B1 lanthanum antimonide by DFT (LDA) => elastic constant C44 19.85 GPa, Poisson's ratio (Hill average) 0.268, longitudinal speed of sound in a polycrystal 4.052 km/s, transverse speed of sound in a polycrystal 2.281 km/s, elastic Debye temperature 235.6 K; vs lab value: Debye temperature = 211 K
monoclinic W₂Se₃S (space group Cm, no. 8), free-standing 2D crystal, 1 ML by r2SCAN+D3(BJ) => cleavage energy 0.44 J/m²
rhombohedral intermetallic Co₂PtNi₂ (space group R-3m, no. 166), (0001) plane strained biaxially by -0.8% by DFT-PBE => calculated band gap 0.00 eV
B1 calcium sulfide, (111) plane strained biaxially by +0.8% by DFT-PBEsol => energy relative to the unstrained cell 1.016 meV/atom, mean in-plane stress, positive in tension 0.916 GPa
D022 niobium trialuminide by DFT-r2SCAN => density 4.58 g/cm³, energy above competing phases -79 meV/atom, cohesive energy 4.78 eV/atom, states at Fermi level 0.13 per eV per atom; vs lab value: NbAl3 (DO22, I4/mmm): density = 4.5 g/cm³ (approximate)
Cu2ZnGeTe4 (space group I-42m) by DFT-HSE06 => calculated band gap 0.39 eV
rhombohedral cesium copper cadmium fluoride CsCu₃CdF₁₂ (space group R-3m, no. 166), double counting: following, kelvin: 600 by PBEsol+DMFT at 600 K with no U on the anions, paramagnetic => paramagnet's gap by DMFT 0.0 eV, mass enhancement by DMFT 1.6, electronic heat capacity coefficient γ by DMFT, per formula unit 28.1 mJ/(mol K²), paramagnet's largest lasting local moment along one axis by DMFT 0.4 μB, largest instantaneous local moment along one axis by DMFT 1.02 μB
LuWSe2Br3 (space group P3), gap: HSE06, wavelength: 589, thickness: 500 by HSE06 (with r2SCAN's spin-orbit coupling added) => calculated band gap with spin-orbit coupling 1.58 eV, calculated excess of the least direct gap over the band gap with spin-orbit coupling 0.00 eV
trigonal GaBP₂ (space group P3m1, no. 156), at 3 GPa by GW (G₀W₀@PBE) => calculated smallest direct gap 1.852 eV
orthorhombic silver(III) oxide (space group Fdd2, no. 43) by r2SCAN+rVV10 => shear modulus 40 GPa, Young's modulus 106 GPa
monoclinic (S₂Cl₃)₂(SO₄) (space group C2, no. 5) by PBE+D3 => density 2.13 g/cm³
cubic cesium lithium sulfide CsLiS (space group P2₁3, no. 198) by DFT-r2SCAN => density 3.53 g/cm³, energy above competing phases 35 meV/atom, cohesive energy 3.08 eV/atom
trigonal sodium aluminum titanium oxide Na₂Al₂Ti₃O₉ (space group P-3m1, no. 164), nonmagnetic calculation by DFT-r2SCAN => formation energy -2.97 eV per atom
rhombohedral intermetallic Y₂Zn₁₇ (space group R-3m, no. 166) by DFT-r2SCAN => density 7.29 g/cm³, energy above competing phases -11 meV/atom, cohesive energy 2.03 eV/atom, states at Fermi level 0.21 per eV per atom
tetragonal Cu₂AlBS₄ (space group I-4, no. 82) by r2SCAN+rVV10 => magnetic moment 0.00 μB per atom
rhombohedral CdAlSbTe (space group R3m, no. 160) by r2SCAN+rVV10 => volume 31.6 Å³ per atom